Calculated properties

HSE06 + SOC predicts that holes in SrTa4O11 (space group P6322) has a maximum PF/τ at 300 K of 6.9 ×10¹⁰ W/(m K² s) and a maximum PF/τ at 900 K of 18 ×10¹⁰ W/(m K² s).
HSE06 gives Ba2CaPd3Sb4 (space group #115) a computed Eg of 0.00 eV.
r2SCAN predicts that Sc2Ge (space group P-62m) (no spin) has a formation energy of -0.74 eV atom⁻¹.
r2SCAN gives Pt2Cu5Al (space group #55) an imaginary part of the interband dielectric function at 0.5 eV of 86, an imaginary part of the interband dielectric function at 0.75 eV of 73, an imaginary part of the interband dielectric function at 1 eV of 46, an imaginary part of the interband dielectric function at 1.25 eV of 30, an imaginary part of the interband dielectric function at 1.5 eV of 23 and an imaginary part of the interband dielectric function at 2 eV of 15.
r2SCAN gives Sr6ZnOs2O12 (space group #12) a me* along b of 6.6 m_0 and a me* along c of 8.0 m_0.
r²SCAN+rVV10 predicts that VSe3 (space group #11) has an average phonon frequency ⟨ω⟩ of 169 cm^-1, a Debye temperature from the mean phonon frequency of 324 K, a width of the largest phonon bandgap of 20 cm^-1, a ZPE of 31.4 meV atom⁻¹ and a cv at 298 K of 0.324 J g⁻¹ K⁻¹.
r2SCAN gives the (02-21) surface of Fe3Al13 (space group R3c) (no spin) a specific surface energy of 1.52 J/m².
r²SCAN+U+rVV10 gives BaCu2MnCl8 (space group #12) a saturation magnetic polarisation Js of 0.11 T.
HSE06 gives SrAg2NiF6 (space group P21/c) a computed Eg of 3.99 eV.
r²SCAN+DMFT at 600 K predicts that WTc2O7 (space group I-4m2) (double counting: following, bands: r2scan, kelvin: 600) has a magnetic-ion PDOS normalized to the total DOS at the poorer DMFT gap edge (0 when the gap is absent or determined by a wide band) of 0.00 %.
r2SCAN gives Sr3Sc2HfO9 (space group #164) a cell volume per atom of 13.9 Å³/atom.
r²SCAN+U+rVV10 predicts that CuCdCl4 (space group #15) has a nearest-neighbour bond length d(Cu–Cl) of 2.29 angstrom and a nearest-neighbour bond length d(Cd–Cl) of 2.56 angstrom.